DFT results

We ran MACE-MPA-0 (machine-learned potential) on Li5ZrNAs2 (P4/mmm) and found that its conventional cell volume (9 atoms) is 136.4 Å³.
We ran PET-OMat-S (machine-learned potential) on WCrN2 (Pmma) and found that its conventional cell volume is 74.02 Å³ and its number of atoms in the cell is 8.
We ran r²SCAN on NaLaRuH6 (sodium lanthanum ruthenium hydride) (F-43m) and found that its unit cell volume is 387.8 Å³, its number of formula units Z is 4 and its volume per atom is 10.77 Å³.
We ran PBEsol on ZnCd5S2Se4 (R3) and found that its unit-cell volume (hexagonal axes) is 935.3 Å³ and its number of formula units Z is 3.
When the Pd-Ag-Au compound Pd2Ag9Au (P-1) is calculated with r²SCAN, the unit cell volume (Z = 1) is 202.1 Å³ and the volume per atom is 16.84 Å³.
We ran PBEsol on YAu2 (I4/mmm) and found that its unit cell volume is 121.0 Å³, its number of atoms in the cell is 6 and its volume per atom is 20.16 Å³.
We ran HSE06+D3(BJ) on NbWSSe3 (P3m1) and found that its volume of the conventional unit cell (Z = 1) is 114.3 Å³.
We ran LDA on antifluorite Be2C and found that its unit-cell volume (Z = 4) is 77.76 Å³.
When Ra2LuTaO6 (radium lutetium tantalum oxide) (R-3m) is calculated with PBE0, the volume of the unit cell (hexagonal axes) is 916.2 Å³ and the number of formula units Z is 6.
When CuC6 (P6/mmm) is calculated with r2SCAN+SOC (remark: doubtful: it relaxed to a cell whose proportions differ from the given one's by over 8%), the volume of the conventional unit cell (Z = 1) is 65.79 Å³.
We ran r2SCANh on BiTa8Nb7O40 (bismuth tantalum niobium oxide) (Cm) and found that its conventional cell volume is 2000 Å³ and its number of atoms in the cell is 112.
When TiHfCN (R3m) is calculated with PET-OMat-S (machine-learned potential), the cell volume (hexagonal axes) is 132.7 Å³, the number of formula units Z is 3 and the volume per atom is 11.06 Å³.
When Rb2TlRhF6 (rubidium thallium rhodium fluoride) (Fm-3m) is calculated with MS1, the cell volume is 775.4 Å³ and the number of formula units Z is 4.
We ran MACE-MPA-0 (machine-learned potential) on the Li-Hg compound Li3Hg (Fm-3m) and found that its unit-cell volume (Z = 4) is 282.6 Å³.
When InAl5N2As4 (Pmm2) is calculated with SevenNet-l3i5 (machine-learned potential) (remark: doubtful: it relaxed to a cell whose proportions differ from the given one's by over 8%), the unit cell volume is 228.4 Å³ and the number of atoms in the cell is 12.
We ran r²SCAN on Hf3Ni4Ge4 (hafnium nickel germanide) (Immm) and found that its cell volume V is 323.0 Å³ and its number of formula units Z is 2.
When C42F28 (P-1) is calculated with HSE06+D3, the unit cell volume (Z = 1) is 868.6 Å³.
We ran N12 on HgCu2SbS4 (I-42m) and found that its unit cell volume (Z = 2) is 345.1 Å³.
We ran PET-OMAD-S (machine-learned potential) on Cs2GeClBr3 (Immm) and found that its volume of the conventional unit cell is 504.5 Å³ and its number of atoms in the cell is 14.
We ran r2SCAN+rVV10 on CoTa9O24 (cobalt tantalum oxide) (P1) and found that its unit cell volume (34 atoms) is 390.7 Å³ and its volume per atom is 11.49 Å³.
When W4SeTe7 (P3m1) is calculated with rev-vdW-DF2, the volume of the conventional unit cell is 297.7 Å³ and the number of atoms in the cell is 12.
When 2H-AlN is calculated with PBEsol, the volume of the conventional unit cell is 41.81 Å³ and the number of formula units Z is 2.
When Ca2AlVO6 (calcium aluminum vanadium oxide) (Fm-3m) is calculated with N12, the unit cell volume (Z = 4) is 405.8 Å³ and the volume per atom is 10.14 Å³.
We ran r²SCAN on the Ag-In-Ga compound AgInGa2 (Pmm2) and found that its unit cell volume is 77.59 Å³, its number of atoms in the cell is 4 and its volume per atom is 19.40 Å³.
We ran r²SCAN on Ac4Cu4O4Se3S (I4mm) and found that its cell volume is 612.7 Å³ and its number of formula units Z is 2.
When Nb2MoO8 (Cm) is calculated with r²SCAN, the cell volume is 308.7 Å³ and the number of atoms in the cell is 22.
We ran MS2 on Al3As2Sb (I-4m2) and found that its unit-cell volume is 299.2 Å³, its number of formula units Z is 2 and its volume per atom is 24.94 Å³.
When Si2GeC (Cm) is calculated with r²SCAN, the cell volume (Z = 2) is 108.9 Å³.
When Sr2SnO3Se (Ama2) is calculated with PBEsol0+SOC, the unit cell volume (28 atoms) is 558.5 Å³ and the volume per atom is 19.95 Å³.
When LaAuAsH (P3m1) is calculated with PBEsol+D3(BJ), the cell volume is 69.08 Å³, the number of atoms in the cell is 4 and the volume per atom is 17.27 Å³.
When the Mo-Rh-Ni compound Mo2RhNi (Pmmn) is calculated with r²SCAN, the unit cell volume (Z = 2) is 110.0 Å³.
We ran r²SCAN on Rb2K2Sr3CaSb4 (Fmm2) and found that its unit cell volume is 2117 Å³, its number of formula units Z is 4 and its volume per atom is 44.09 Å³.